At the r2SCAN level, glassy Fe₆₄Hf₁₉B₁₇ (at.%) (remark: a learned potential made the glass) shows a vibrational entropy at 300 K of 3.42 k_B per atom and a zero-point energy of 43.2 meV/atom.
At the r2SCAN level, Cu1 Sr1 Zn11 (space group C2/m) shows an energy above hull of 74 meV/atom, a cohesive energy of 1.83 eV/atom, a states at Fermi level of 0.31 per eV per atom, an unenhanced Sommerfeld coefficient of 9.4 mJ/(mol K²) and a density of 7.13 g/cm³.
At the r²SCAN+rVV10 level, ScSbSe3 (space group R3m) shows a vibrational entropy (50 K) of 25.5 J/(mol K), a vibrational entropy (100 K) of 73.0 J/(mol K), a vibrational entropy (200 K) of 144.5 J/(mol K), a vibrational entropy (298 K) of 191.0 J/(mol K), a vibrational entropy (600 K) of 276.5 J/(mol K) and a vibrational entropy (1000 K) of 339.5 J/(mol K).
At the r2SCAN level, Ni10 P6 Sr1 (space group Pnma) shows an energy above hull of 3 meV/atom, a cohesive energy of 4.71 eV/atom, a states at Fermi level of 0.49 per eV per atom, an unenhanced Sommerfeld coefficient of 19.5 mJ/(mol K²) and a density of 6.47 g/cm³.
According to r2SCAN, Co3 Fe5 (space group Cmmm) has an energy above hull of 0.0 meV/atom, a cohesive energy of 4.87 eV/atom, a states at Fermi level of 0.27 per eV per atom, an unenhanced Sommerfeld coefficient of 5.04 mJ/(mol K²) and a density of 8.30 g/cm³.
According to a learned potential, quasi-harmonic to first order, at constant pressure, without any electrons' part, on a structure that the potential relaxed and DFT didn't, O1 Sc8 (space group P-3m1) has a heat capacity at constant pressure at 300 K by a learned potential of 209.7 J/(mol K).
At the r2SCAN level, Cu1 Ru4 Ti5 (space group P4/mmm) shows an energy above hull of 29 meV/atom, a cohesive energy of 5.92 eV/atom, a states at Fermi level of 0.53 per eV per atom, an unenhanced Sommerfeld coefficient of 12.4 mJ/(mol K²) and a density of 8.16 g/cm³.
At the r2SCAN level, O6 Pd1 Sb2 (space group P4₂/mnm) shows a vibrational entropy (50 K) of 8.1 J/(mol K), a vibrational entropy (100 K) of 36.0 J/(mol K), a vibrational entropy (200 K) of 103.5 J/(mol K), a vibrational entropy (298 K) of 162.9 J/(mol K), a vibrational entropy (600 K) of 296.1 J/(mol K) and a vibrational entropy (1000 K) of 405.0 J/(mol K).